Crystal & Symmetry & Case & Method & Remark & Result \\
\hline
monoclinic SnIn2YSe4 & P2/m & - & r2SCAN+rVV10 & - & R at λ = 450 nm 41 %; R at λ = 550 nm 41 %; R at λ = 633 nm 37 %; R at λ = 650 nm 36 % \\
orthorhombic CuK2Br2Cl & Cmcm & - & HSE06 hybrid DFT & - & calculated smallest direct gap 3.26 eV; calculated band gap including spin-orbit coupling 3.25 eV \\
tetragonal Sn2CuPdBa & P4/nmm & - & r2SCAN meta-GGA & - & number of 5s electrons per tin atom in filled states 1.6; band center ε_5s − EF of occupied Sn states -7.26 eV; number of 5p electrons per tin atom in filled states 3.1; band center ε_5p − EF of occupied Sn states -2.43 eV \\
rhombohedral PtCdF6 & R-3 & - & r2SCAN meta-GGA & - & Pt–F nearest-neighbor distance 1.94 Å; Cd–F nearest-neighbor distance 2.23 Å \\
(010) monoclinic GaAg2S3 surface & Cc & 6.0 Å slab & r2SCAN+D4 & - & specific surface energy 0.64 J/m^2 \\
trigonal Ti2Nb3HfN6 & P3m1 & lattice fixed to that of HfNb3V2N6 & DFT (PBEsol) & - & resistivity ρ at 300 K 53.7 μΩ-cm \\
Rh3Ni3Cu2Al8 & P4/mmm & - & SCAN & - & average DOS within approximately ±0.4 eV of the Fermi level 0.360 states/eV per atom \\
NaCl-type GaTe & - & In substitutional on Ga (In_{Ga}), substitution level 1/27 & HSE06 hybrid DFT & doubtful & average DOS within approximately ±0.4 eV of the Fermi level 0.430 states/eV per atom \\
orthorhombic In5Ca & Cmmm & - & r2SCAN meta-GGA & - & real part of the dielectric function at 633 nm -30; imaginary part of the dielectric function at 633 nm 23 \\
tetragonal Cr2Sc2Ba3As2O5 & I4/mmm & neutral vacancy on the Ba sublattice (V_{Ba}), Wyckoff 2a, (x, y, z) = (0, 0, 0), Ba-rich chemical potentials & r2SCAN meta-GGA & - & defect formation energy (no ionic relaxation) 7.24 eV; variation of the total magnetic moment 0.0 μ_B \\
orthorhombic CuAsS2 & Pnma & - & r2SCAN+rVV10 & - & formation energy from the elements -0.23 eV per atom \\
Hf2TiAs3 & P-3m1 & - & r2SCAN meta-GGA & - & PDOS(EF) of hafnium 5d orbitals per eV per atom of Hf 0.54; PDOS(EF) of titanium 3d orbitals per eV per atom of Ti 1.03; PDOS(EF) of arsenic 4s orbitals per eV per atom of As 0.008; PDOS(EF) of arsenic 4p orbitals per eV per atom of As 0.096 \\